r²SCAN run on MgCd (space group Pmma) finished: unit cell volume = 83.52 Å³, number of formula units Z = 2, volume per atom = 20.88 Å³
optB88-vdW run on Y₃CuAl₃Sn₂ (space group P6̄2m) finished: unit cell volume = 198.2 Å³, number of formula units Z = 1
r2SCAN+U run on KPdCrF₆ (space group P4/nmm) finished: unit cell volume (18 atoms) = 270.4 Å³
Stillinger-Weber (force field) run on ZnCdSSe (space group Pm) finished: unit cell volume = 189.5 Å³, number of formula units Z = 2, volume per atom = 23.69 Å³
r²SCAN run on Fe₂Ru₉Ag (space group P4/mmm) (remark: doubtful) finished: unit cell volume = 164.2 Å³, number of formula units Z = 1
LDA run on AuScS2 (space group R-3m) finished: unit cell volume (hexagonal axes, Z = 3) = 255.6 Å³
r²SCAN run on NbMo8 (space group I4/mmm) finished: unit cell volume = 286.0 Å³, number of formula units Z = 2
r2SCAN+rVV10 run on Ag₄TaNb₃O₁₂ (space group Im3̄m) finished: unit cell volume = 493.2 Å³, number of formula units Z = 2
HSE run on TiCu₄Al (space group Cmmm) finished: unit cell volume (Z = 2) = 154.9 Å³
r²SCAN run on Zr₃InN (space group Pm3̄m) finished: unit cell volume = 91.65 Å³, number of formula units Z = 1
AM05 run on MgMoSe₄ (space group P2/c) finished: unit cell volume = 278.0 Å³, number of atoms in the cell = 12, volume per atom = 23.17 Å³
r2SCAN+rVV10 run on K2Fe4O7 (space group P-31m) finished: unit cell volume (Z = 1) = 157.3 Å³, volume per atom = 12.10 Å³
r²SCAN run on Th₄Ni₃Ge (space group Pmm2) finished: unit cell volume = 180.0 Å³, number of atoms in the cell = 8
r2SCAN+SOC run on Ta₆C₃N (space group R3) finished: unit cell volume (hexagonal axes) = 378.8 Å³, number of atoms in the cell = 30
GGA-PBEsol run on ZrCuNi₃Ga (space group R3m) finished: unit cell volume (hexagonal axes, Z = 3) = 230.3 Å³, volume per atom = 12.80 Å³
GGA-PBEsol run on CaBaO₄ (space group P2₁/c) finished: unit cell volume (12 atoms) = 177.1 Å³
GGA-PBEsol run on Sn5Ge3Si2 (space group Cm) finished: unit cell volume = 565.7 Å³, number of atoms in the cell = 20
GGA-PBEsol run on Sc3Ru (space group I-42m) finished: unit cell volume = 641.6 Å³, number of formula units Z = 8
SevenNet-0 (machine-learned potential) run on MgHgZn₂Te₂Se₂ (space group C2) finished: unit cell volume = 467.0 Å³, number of formula units Z = 2
SevenNet-0 (machine-learned potential) run on Ca2AuCuP2 (space group P-6m2) finished: unit cell volume (Z = 1) = 119.7 Å³
PET-OMat-S (machine-learned potential) run on Ga₅PAs₄ (space group I4̄) finished: unit cell volume (20 atoms) = 463.8 Å³
r²SCAN run on Ni₃ZnC (space group Pm3̄m) finished: unit cell volume (Z = 1) = 51.99 Å³
PET-OMat-S (machine-learned potential) run on Fe2MnPt3Ni2 (space group Pmmm) (remark: not the ground state) finished: unit cell volume = 107.3 Å³, number of formula units Z = 1, volume per atom = 13.42 Å³
MACE-MPA-0 (machine-learned potential) run on LuNiIn (space group P-62m) finished: unit cell volume (9 atoms) = 175.6 Å³